formula, space group, method, result
orthorhombic strontium lanthanum selenide (Sr₃LaSe₄), Cmmm, r2SCAN+rVV10, E_above_hull 38 meV per atom; cohesive energy Ec 4.93 eV per atom; density of states at the Fermi level 0.27 per eV per atom; γ_bare 5.20 mJ/(mol K²); density ρ 5.04 g/cm³
Y2MgCo, P4/mmm, r2SCAN meta-GGA, E_above_hull 0.0 meV per atom; cohesive energy Ec 3.81 eV per atom; density of states at the Fermi level 0.36 per eV per atom; γ_bare 3.40 mJ/(mol K²); density ρ 4.52 g/cm³
tetragonal yttrium platinum germanide (Y₂Pt₉Ge), P4/mmm, r2SCAN meta-GGA, E_above_hull 77 meV per atom; cohesive energy Ec 6.05 eV per atom; density of states at the Fermi level 0.52 per eV per atom; γ_bare 14.8 mJ/(mol K²); density ρ 16.79 g/cm³; spin-orbit-corrected formation energy per atom -0.732 eV per atom
trigonal Ba-Ca-Ag-Au compound BaCaAg₂Au₂, P-3m1, r2SCAN meta-GGA, E_above_hull 10 meV per atom; cohesive energy Ec 3.35 eV per atom; density of states at the Fermi level 0.30 per eV per atom; γ_bare 4.20 mJ/(mol K²); density ρ 8.46 g/cm³; spin-orbit-corrected formation energy per atom -0.568 eV per atom
Ta3MnGa2C2, P3m1, r2SCAN meta-GGA, E_above_hull 90 meV per atom; cohesive energy Ec 6.45 eV per atom; density of states at the Fermi level 0.35 per eV per atom; γ_bare 6.56 mJ/(mol K²); density ρ 11.54 g/cm³; spin-orbit-corrected formation energy per atom -0.450 eV per atom
Ti2MnIr2AuGa2, Pmm2, r2SCAN meta-GGA, E_above_hull 150 meV per atom; cohesive energy Ec 5.08 eV per atom; density of states at the Fermi level 0.24 per eV per atom; γ_bare 4.48 mJ/(mol K²); density ρ 12.23 g/cm³; spin-orbit-corrected formation energy per atom -0.586 eV per atom
tetragonal strontium calcium platinum germanide (Sr₂CaPt₄Ge₃), P-4m2, r2SCAN meta-GGA, E_above_hull 102 meV per atom; cohesive energy Ec 4.87 eV per atom; density of states at the Fermi level 0.53 per eV per atom; γ_bare 12.4 mJ/(mol K²); density ρ 9.62 g/cm³; spin-orbit-corrected formation energy per atom -0.834 eV per atom
hexagonal titanium platinum phosphide (Ti₂PtP₂), P6₃/mmc, r2SCAN meta-GGA, E_above_hull 187 meV per atom; cohesive energy Ec 5.36 eV per atom; density of states at the Fermi level 0.37 per eV per atom; γ_bare 4.30 mJ/(mol K²); density ρ 7.44 g/cm³; spin-orbit-corrected formation energy per atom -0.987 eV per atom